Within rigid-ion Morse (force field), Sr2ZrSnO6 (space group Pmm2, no. 25) (remark: doubtful) is found to have a unit cell volume of 139.5 Å³, a number of formula units Z of 1 and a volume per atom of 13.95 Å³.
Pt3Al (space group I4/mcm) was studied in EAM (force field) (remark: doubtful), where its unit cell volume equals 240.2 Å³ and its number of atoms in the cell equals 16.